Crystal	Space group	Method	Result
Cr$_{2}$Rh$_{3}$Pt$_{3}$	Pmmm	r2SCAN meta-GGA	unit cell volume (8 atoms) 113.7 Å³; volume per atom 14.21 Å³
ZnGa2AlGeN5	P1	r2SCANh	unit cell volume (Z = 2) 221.8 Å³
Pb$_{2}$HfO$_{4}$	I4/mmm	BLYP	unit cell volume (14 atoms) 231.0 Å³
EuPdSn$_{2}$	Cmcm	r2SCAN meta-GGA	unit cell volume (16 atoms) 386.7 Å³
Fe$_{10}$CoNi	P$\bar{1}$	DFT (PBEsol)	unit cell volume 132.6 Å³; number of formula units Z 1
Ba$_{4}$In$_{2}$AlGaO$_{10}$	Imm2	SevenNet-0 (machine-learned potential)	unit cell volume (36 atoms) 581.1 Å³
Pb$_{3}$HfNb$_{2}$O$_{9}$	Cmmm	DFT (PBE)	unit cell volume (Z = 2) 415.4 Å³
WAg$_{5}$	R32	DFT-LDA	unit cell volume (hexagonal axes) 285.5 Å³; number of atoms in the cell 18